DFT results

According to DFT-r2SCAN, Zr$_2$AgZn [P4mm, tetragonal] has a formation energy of -0.1 eV/atom.

According to mBEEF, W$_3$Mo$_3$Al$_2$ [R32, rhombohedral] has a formation energy of -0.2 eV/atom.

According to DFT-PBEsol, In$_8$P$_4$As$_3$Sb [P3m1, trigonal] has a formation energy of -0.2 eV/atom.

At the DFT-HSE06 level, Ta$_2$Nb$_3$Te$_4$ [Cm, monoclinic] (remark: doubtful: it includes the strain energy of another functional's geometry) shows a formation energy of -0.4 eV/atom.

According to DFT-PBEsol, cubic LaAlO$_3$ [Pm$\bar{3}$m, cubic] has a formation energy of -3.4 eV/atom. As measured, LaAlO3 (perovskite, R-3c) has a formation enthalpy of -1801.6 kJ/mol (298 K).

At the DFT-r2SCAN level, Pt2ZrSn [Fm-3m] shows a formation energy of -0.8 eV/atom.

At the r²SCAN+U level, LiFeWO$_4$Cl [P2$_1$/m, monoclinic] shows a formation energy of -2.0 eV/atom.

According to r²SCAN+rVV10, MgBeS2 [P3m1] has a formation energy of -1.3 eV/atom.

According to r²SCAN+rVV10, Hg$_4$CdTe$_5$ [P3m1, trigonal] has a formation energy of -0.2 eV/atom.

According to DFT-r2SCAN, Y$_2$CuGa [P2$_1$/m, monoclinic] has a formation energy of -0.5 eV/atom.

At the DFT (LDA) level, TiO$_2$ [P6$_2$22, hexagonal] (started as P6222) shows a formation energy of -3.2 eV/atom. As measured, TiO2 (phase not stated) has a formation enthalpy of -909 kJ/mol (298 K).

At the DFT-PBEsol level, Al$_6$Pb$_5$ [R$\bar{3}$c, rhombohedral] shows a formation energy of 0.3 eV/atom.

At the r²SCAN+U level, rubidium manganese plutonium chloride (RbMnPuCl6) [P-31c] shows a formation energy of -2.1 eV/atom.

According to r²SCAN+rVV10, CuIn2PS2 [I-4m2] has a formation energy of -0.5 eV/atom.

At the DFT-r2SCAN level, HfCuAuAl [F$\bar{4}$3m, cubic] shows a formation energy of -0.4 eV/atom.

At the DFT-r2SCAN level, Mg$_{14}$CoBi [P$\bar{6}$m2, hexagonal] shows a formation energy of 0.1 eV/atom.

According to r²SCAN+U, NiIn$_3$O$_6$ [Pcca, orthorhombic] has a formation energy of -1.6 eV/atom.

According to optB88-vdW, AgBiO$_3$ [C2/m, monoclinic] has a formation energy of -0.8 eV/atom.

At the DFT-PBEsol level, TaMoRh$_2$ [P4/mmm, tetragonal] (3 + 3 superlattice) shows a formation energy of -0.3 eV/atom.

According to r²SCAN+SOC, Hf$_3$TiRh$_4$Ge$_4$ [Pm, monoclinic] (remark: doubtful: it includes the strain energy of another functional's geometry) has a formation energy of -0.9 eV/atom.

At the TM level, Al$_3$PSb$_2$ [Pmm2, orthorhombic] (remark: doubtful: it includes the strain energy of another functional's geometry) shows a formation energy of -0.2 eV/atom.

At the r²SCAN+rVV10 level, AgBi$_2$SnSe$_4$ [P2/m, monoclinic] shows a formation energy of -0.3 eV/atom.

At the DFT-PBEsol level, MnFe$_2$PtNi$_2$ [P2/m, monoclinic] shows a formation energy of -0.1 eV/atom.

According to DFT-r2SCAN, RuOs2 [Cmcm] has a formation energy of 0.0 eV/atom.

According to optB88-vdW, Ba$_2$PdAgC [P4/mmm, tetragonal] (remark: doubtful: it includes the strain energy of another functional's geometry) has a formation energy of -0.2 eV/atom.

At the DFT-r2SCAN level, Au$_5$AlSn [C2/c, monoclinic] shows a formation energy of -0.1 eV/atom.

According to PET-OMat-S (machine-learned potential), ScInAl2N4 [P3m1] has a formation energy of -1.0 eV/atom.

According to HSE06+D3, SrZn$_2$P$_2$ [P$\bar{3}$m1, trigonal] has a formation energy of -0.8 eV/atom.

At the DFT-r2SCAN level, NiPd$_9$Zn$_2$ [P4/mmm, tetragonal] shows a formation energy of -0.2 eV/atom.

According to DFT-r2SCAN, CuVO$_3$F [P$\bar{1}$, triclinic] has a formation energy of -2.1 eV/atom.

According to SCAN, WReTeSe$_3$ [Pmn2$_1$, orthorhombic] (remark: doubtful: it includes the strain energy of another functional's geometry) has a formation energy of -0.2 eV/atom.

At the r²SCAN+rVV10 level, AlSnPo [R$\bar{3}$m, rhombohedral] shows a formation energy of -0.1 eV/atom.